{"formula": "rhombohedral BiSbSe₃", "sg": "R3m, no. 160", "case": "sheet, number of layers: 1", "xc": "PET-MAD-S 1.6+D3(BJ) (machine-learned potential)", "cleavage energy [J/m^2]": 0.4}